Computed values

## Cl₆CrCs₂Tl (#225)
r2SCAN+U+rVV10 results
energy above the convex hull: 6 meV/atom
density: 4.03 g/cc
formation energy with SOC: -1.758 eV/atom